r2SCAN+rVV10 gives NpPbTl$_2$S$_4$ (P2/m) an average QTAIM charge of Tl of 0.61 e, an average QTAIM charge of Pb of 1.05 e, an average QTAIM charge of Np of 2.01 e and an average QTAIM charge of S of -1.07 e.